Simulation summary

## Ba8 Ge2 P1 (space group C2/m, monoclinic)
r²SCAN results
mean Bader charge (Ba): 0.79 e
mean Bader charge (Ge): -2.15 e
mean Bader charge (P): -2.03 e

## NbAuZn4 (space group P6/mmm)
r²SCAN results
mean Bader charge (Nb): 0.96 e
mean Bader charge (Au): -0.82 e
mean Bader charge (Zn): -0.03 e

## C16H14N4O5 (space group P-1)
r2SCAN+rVV10 results
mean Bader charge (C): 0.33 e
mean Bader charge (H): 0.31 e
mean Bader charge (O): -1.25 e
mean Bader charge (N): -0.82 e

## Fe1 Hf1 Sb1 (space group P-62m, hexagonal)
r²SCAN results
mean Bader charge (Hf): 1.42 e
mean Bader charge (Fe): -0.13 e
mean Bader charge (Sb): -1.29 e

## Al2 La1 Pt1 Si1 (space group I4mm, tetragonal)
r²SCAN results
mean Bader charge (La): 1.50 e
mean Bader charge (Pt): -3.35 e
mean Bader charge (Al): 1.66 e
mean Bader charge (Si): -1.48 e

## BaPd2As2 (space group P21/m)
r²SCAN results
mean Bader charge (Ba): 1.30 e
mean Bader charge (Pd): -0.31 e
mean Bader charge (As): -0.34 e

## Ba1 F8 H6 (space group P-62c, hexagonal)
r²SCAN results
mean Bader charge (Ba): 1.80 e
mean Bader charge (H): 0.75 e
mean Bader charge (F): -0.79 e

## Ba2 Cl5 Cs1 (space group P21/c, monoclinic)
r2SCAN+rVV10 results
mean Bader charge (Cs): 0.86 e
mean Bader charge (Ba): 1.61 e
mean Bader charge (Cl): -0.81 e

## K1 O5 Sb3 (space group P21/c, monoclinic)
r²SCAN results
mean Bader charge (K): 0.87 e
mean Bader charge (Sb): 1.89 e
mean Bader charge (O): -1.31 e

## Hf3Cu2In3 (space group P-62m)
r²SCAN results
mean Bader charge (Hf): 1.28 e
mean Bader charge (Cu): -1.12 e
mean Bader charge (In): -0.53 e

## Au4 Ga3 La2 Sb1 (space group P-4m2, tetragonal)
r²SCAN results
mean Bader charge (La): 1.66 e
mean Bader charge (Au): -1.06 e
mean Bader charge (Ga): 0.30 e
mean Bader charge (Sb): 0.01 e

## Lu1 Pt2 Si2 (space group P4/nmm, tetragonal)
r²SCAN results
mean Bader charge (Lu): 1.80 e
mean Bader charge (Pt): -1.95 e
mean Bader charge (Si): 1.05 e

## Cr1 Ru3 V2 (space group Cmmm, orthorhombic)
r²SCAN results
mean Bader charge (V): 1.14 e
mean Bader charge (Cr): 0.78 e
mean Bader charge (Ru): -1.02 e

## KBe2InF8 (space group C2/m)
r²SCAN results
mean Bader charge (K): 0.93 e
mean Bader charge (Be): 1.78 e
mean Bader charge (In): 2.25 e
mean Bader charge (F): -0.84 e

## double perovskite Ca2NiWO6
r2SCAN+U results
mean Bader charge (Ca): 1.61 e
mean Bader charge (Ni): 1.37 e
mean Bader charge (W): 3.17 e
mean Bader charge (O): -1.29 e

## Sc5 Te1 Zn2 (space group I4/mcm, tetragonal)
r²SCAN results
mean Bader charge (Sc): 1.25 e
mean Bader charge (Zn): -2.04 e
mean Bader charge (Te): -1.87 e